According to DFT (PBEsol), LaAgO in #129 has a volume of the unit cell of 123.0 Å³ and a number of formula units Z of 2.